DFT results

Ag1 O5 Sb1 Si1 (Pnna) was studied in r2SCAN, where its electron effective mass for density of states calculations equals 0.39 m_e, its conduction-band effective DOS at 300 K equals 6.1e+18 per cm³, its E$_{CB2}$ − E$_{CB1}$ equals 1.08 eV, its effective mass (holes) equals 15 m_e, its valence-band density-of-states effective mass equals 19 m_e and its N$_{V}$ (300 K) equals 2.1e+21 per cm³. Cu2HfSe3 (P21/m) was studied in PBEsol (remark: doubtful: the gap is so narrow that the bands may be inverted), where its effective mass of electrons equals 0.69 m_e. Within PBEsol, IrRuPt8Ni2Si8 (Pm) is found to have a mean density of states in a window of roughly ±0.4 eV centred on E$_{F}$ of 0.412 states/eV per atom, a maximum phonon frequency at Γ (simulation cell) of 409.6 cm⁻¹ and a mixing enthalpy with respect to Amm2 RuPt$_{4}$NiSi$_{4}$ and Amm2 IrPt$_{4}$NiSi$_{4}$ of -0.816 meV atom⁻¹. Within LAK, layered lithium titanium disulfide (P$\bar{3}$m1) (remark: doubtful: it includes the strain energy of another functional's geometry) is found to have a heat of formation of -1.58 eV per atom. Within r2SCAN+rVV10, cubic CoSi$_{2}$ (111)/tetragonal NbGa$_{3}$ (001), fit 2 is found to have a W$_{sep}$ of 2.74 J/m^2, a d$_{min}$ (film–substrate) of 2.37 angstrom and a V$_{CPD}$ of 0.818 eV. Ga2 In2 Sr3 (C2/m) was studied in r2SCAN, where its main component V$_{zz}$ of the EFG tensor at In equals -12.3 ×10²¹ V/m², its electric field gradient asymmetry η at the indium nucleus equals 0.92, its In NQCC (absolute value) equals 229 MHz, its highest ν$_{NQR}$(In) equals 35.4 MHz, its main component V$_{zz}$ of the EFG tensor at Ga equals 4.30 ×10²¹ V/m² and its electric field gradient asymmetry η at the gallium nucleus equals 0.49. I6 Lu1 Na3 (R3) was studied in MVS, where its computed bandgap equals 4.51 eV. Experimentally, SnS2 (P-3m1) has a band gap of 2.1 eV (n-type). Within HSE06, SnS$_{2}$ (tin disulfide) (P2$_{1}$/c) is found to have a computed bandgap of 3.07 eV. In the lab, Ni2MnSb (Fm-3m) shows a saturation moment per atom of 0.825 μB. Within r2SCAN, full-Heusler Ni$_{2}$MnSb is found to have a magnetic moment per atom of 1.08 μB per atom. Within r2SCAN, Ba4 Mn1 O12 Pa3 (Im$\bar{3}$m) is found to have a nearest-neighbour bond length d(Pa–O) of 2.14 angstrom, a nearest-neighbour bond length d(Mn–O) of 2.25 angstrom and a nearest-neighbour bond length d(Ba–O) of 3.11 angstrom. Within r2SCAN, Au1 Co1 Pd4 (Pmmm) is found to have a ρ × λ (worst axis) of 15.4 ×10⁻¹⁶ Ω m² and a charge-current spin polarization P$_{j}$ of 32 %. Within PET-OMAD-S+D3(BJ) (machine-learned potential), Zn substituting for Hg in HHgOF (P212121) (1 in 8) is found to have a substitution energy of -2.13 eV. Within r2SCAN, Pt1 Si1 Sm1 (I4$_{1}$md) is found to have an ε$_{2}$ at 3 eV excluding the intraband (Drude) term of 7.2 and an ε$_{2}$ at 5 eV excluding the intraband (Drude) term of 9.5. Within HSE06, AgCd2AlSe4 (I-42m) is found to have a computed bandgap of 1.81 eV. O12 Sn1 Ta1 V3 (R3c) was studied in r2SCAN (remark: signs depend on the cell's orientation), where its electronic part of the linear electro-optic coefficient r$_{33}$ equals 0.72 pm/V, its electronic part of the linear electro-optic coefficient r$_{51}$ equals 0.33 pm/V, its electronic part of the linear electro-optic coefficient r$_{13}$ equals 0.31 pm/V and its electronic part of the linear electro-optic coefficient r$_{22}$ equals -0.09 pm/V. Fe2 O9 Sr3 Zr1 (P$\bar{3}$m1) was studied in r2SCAN+U, where its density of states at the Fermi level equals 0.056 per eV per atom. A (0001)-oriented slab of Al4 Ir2 Mn1 (slab thickness of about 13 Å, indexed in the ordered cell, Al atoms nearest the surface replaced with Ga) was studied in r2SCAN, where its mean density of states in a window of roughly ±0.2 eV centred on E$_{F}$ equals 0.372 states/eV per atom, its spin polarization near E$_{F}$ equals -42.28 % and its maximum local spin moment equals 3.530 μ_B. Be1 Hg2 Mg1 S4 (I$\bar{4}$2m) was studied in r2SCAN, where its lowest optical phonon frequency at Γ (imaginary shown as negative) equals 41.25 cm⁻¹, its direction-averaged optical dielectric constant equals 6.232 and its n$_{∞}$ (orientational average) equals 2.496. SrLu2O4 (Cmcm) (at 600 K) was studied in r2SCAN, where its κ$_{L}$,a equals 5.7 W/m·K, its LTC along the b-axis equals 3.8 W/m·K and its κ$_{ph}$ ∥ c equals 3.1 W/m·K. Be(H$_{2}$PO$_{2}$)$_{2}$ (beryllium hypophosphite) (P4$_{1}$2$_{1}$2) was studied in r2SCAN+rVV10, where its powder SHG coefficient equals 0.00 pm/V and its maximum SHG coefficient d for parallel pump and harmonic polarizations equals 0.00 pm/V. Within r2SCAN, Cu2 Sc1 Sn2 Y1 (P3m1) is found to have a free-carrier plasma frequency of 1.98 eV, a Fermi velocity v$_{F}$ (rms) of 4.68 ×10⁵ m/s, a ρ$_{0}$ × λ of 65.0 ×10⁻¹⁶ Ω m², a lowest Drude plasma frequency of 1.33 eV, an ω$_{p}$,max of 2.23 eV and a ρ × λ (best axis) of 52.6 ×10⁻¹⁶ Ω m². Within DD-RSH-CAM, Ti on Al's site in Ca4Al2Si2O11 (C2) is found to have an E(1+/0) - E$_{VBM}$ of 4.47 eV, an E$_{CBM}$ - E(1+/0) of 3.91 eV, an E(0/1-) - E$_{VBM}$ of 6.86 eV, an E$_{CBM}$ - E(0/1-) of 1.52 eV, an E(1-/3-) - E$_{VBM}$ of 7.80 eV and an E$_{CBM}$ - E(1-/3-) of 0.58 eV. Within r2SCAN, Al6 Mn6 Ti1 (Imm2) is found to have a main component V$_{zz}$ of the EFG tensor at Ti of 1.87 ×10²¹ V/m², an electric field gradient asymmetry η at the titanium nucleus of 0.04, a Ti NQCC (absolute value) of 11.2 MHz and a highest ν$_{NQR}$(Ti) of 2.40 MHz. Within r2SCAN+U, Fe1 Mn2 Nb1 O6 (R3) is found to have a nearest-neighbour bond length d(Nb–O) of 1.91 angstrom, a nearest-neighbour bond length d(Fe–O) of 1.94 angstrom and a nearest-neighbour bond length d(Mn–O) of 2.09 angstrom. Within r2SCAN+U with spin–orbit coupling, Nb3 O6 Ti1 (R$\bar{3}$) (remark: The undoped crystal's own electrons and holes change the coefficient by 10 μV/K or more up to 10¹⁸ per cm³ at 600 K and up to 10²⁰ at 900 K, and the second set's often at heavier doping and lower temperature too. Those values hang on the gap, and on giving electrons and holes the same relaxation time. HSE06 gives these bands a gap of 1.36 eV) is found to have an intrinsic a-axis conductivity per unit relaxation time (σ$_{a}$/τ) at T = 600 K of 0.0099 ×10¹⁸ per Ω m s, an intrinsic a-axis conductivity per unit relaxation time (σ$_{a}$/τ) at T = 900 K of 0.16 ×10¹⁸ per Ω m s, an undoped electrical conductivity over relaxation time along the c axis at 600 K of 0.0043 ×10¹⁸ per Ω m s and an undoped electrical conductivity over relaxation time along the c axis at 900 K of 0.067 ×10¹⁸ per Ω m s. Ni3Cu (R-3m) was studied in r2SCAN, where its real part of the dielectric constant at a wavelength of 633 nm equals -13 and its ε″(633 nm) equals 22. Within r2SCAN with HSE06 band edges, Mg on Li's site in Li4SeO5 (C2/c) (site 8f at 0.2 0.34 0.15, in the growth that favours it most) is found to have a defect formation energy E^f for a mid-gap Fermi level of 1.05 eV. WSnS4 (P-3m1) was studied in PBEsol, where its computed highest occupied to lowest unoccupied eigenvalue gap equals 0.000 eV. Within r2SCAN, the (311) surface of Ag1 Cu4 Sn1 (F$\bar{4}$3m) is found to have a surface energy σ of 1.25 J/m^2. Within r2SCAN, Ba3 S1 Se2 (Immm) (sheared by +3% between the [001] and [100] axes) (remark: doubtful) is found to have an effective mass of electrons of 0.43 m_e. Within r2SCAN, Ge1 Pr2 Rh3 (R$\bar{3}$m) is found to have a ratio of absorption cross-section to particle volume for a small sphere suspended in water at wavelengths of 400 to 700 nm of 14 μm²/μm³ and a ratio of absorption cross-section to particle volume for a small sphere suspended in water at wavelengths of 700 to 1350 nm of 4.1 μm²/μm³. Co1 Cr1 In1 S3 (P2$_{1}$/m) was studied in r2SCAN (remark: may be too low, without LO-TO splitting), where its highest lattice vibrational frequency equals 375 cm⁻¹.